At the DFT (r2SCAN) level, Rh2IrInB (P4/mmm) (remark: metallic, and in good metals electrons carry most of the heat) shows a bulk over shear modulus of 2.23, a longitudinal sound speed of 5.40 km/s, a transverse sound speed of 2.86 km/s, a mean sound speed of 3.20 km/s, a Debye temperature of 395 K and a minimum lattice thermal conductivity of 1.1 W/(m K).
At the DFT (r2SCAN) level, Sr2Au5Zn2 (P4/mmm) shows an interband ε2 (3 eV) of 4.6 and an interband ε2 (5 eV) of 4.1.
At the DFT (r2SCAN) level, Sr2Sn3Ge (Pmm2) shows a colour CIELAB (L*) of 73, a colour CIELAB (a*) of -4, a colour CIELAB (b*) of -4 and a colour CIELAB (C*) of 6.
At the DFT (r2SCAN) level, YRuIr (Imma) shows an elastic constant (C44) of 65.3 GPa, an elastic constant (C55) of 67.5 GPa and an elastic constant (C66) of 46.7 GPa.